Task: estimate the r2SCAN result for TaNb6 in I4/mmm, no. 139.
Answer: unit-cell volume 252.0 Å³, number of formula units Z 2 and volume per atom 18.00 Å³

Q: What does N12 give for KInO2 in P6_3/mmc, no. 194?
A: The conventional cell volume is 114.8 Å³ and the number of formula units Z is 2.

Q: What does r²SCAN+rVV10 give for PaF5 in I4/m, no. 87?
A: The conventional cell volume (12 atoms) is 180.5 Å³.

Q: What does r2SCAN give for LaAcTi2O6 in Imm2, no. 44?
A: The volume of the unit cell is 252.8 Å³ and the number of atoms in the cell is 20.

Task: estimate the HSE06 result for MgBePbSiAs4 in C2, no. 5.
Answer: unit cell volume 1118 Å³ and number of formula units Z 6

Task: estimate the r2SCAN result for Ca5Pt3 in P6_3/mcm, no. 193.
Answer: cell volume (16 atoms) 398.9 Å³ and volume per atom 24.93 Å³

Task: estimate the r2SCAN result for Ti6Mn5Co in Immm, no. 71.
Answer: volume of the unit cell (24 atoms) 323.3 Å³

Task: estimate the PBE result for W6ZnSiSe6 in P-6, no. 174.
Answer: cell volume (Z = 1) 273.2 Å³

Task: estimate the r2SCAN result for KMg2GaF6 in R3m.
Answer: cell volume V (hexagonal axes, Z = 3) 381.0 Å³

Task: estimate the PET-OMat-S (machine-learned potential) result for LaCoC2 in Amm2.
Answer: cell volume 109.2 Å³ and number of formula units Z 2

Task: estimate the GFN1-xTB (tight binding) result for ordered Ge0.25Si0.75 in C2/m, no. 12.
Answer: cell volume V 360.5 Å³ and number of atoms in the cell 16

Q: What does r²SCAN+U give for Cu3O4 in Cmmm, no. 65?
A: The volume of the conventional unit cell (14 atoms) is 174.4 Å³ and the volume per atom is 12.46 Å³.

Q: What does PBE give for L12 NbCo3 in Pm-3m, no. 221?
A: The volume of the unit cell (4 atoms) is 48.04 Å³.

Task: estimate the r²SCAN+U result for K2NiF5 in P4/mmm.
Answer: cell volume V 128.4 Å³ and number of atoms in the cell 8

Q: What does PET-OMat-S (machine-learned potential) give for ordered Sn0.5Ge0.5 in Imm2, no. 44?
A: The unit cell volume (16 atoms) is 480.4 Å³ and the volume per atom is 30.03 Å³.

Task: estimate the r2SCAN result for Ca3ZnO4 in Pm-3m, no. 221.
Answer: cell volume V 103.5 Å³ and number of atoms in the cell 8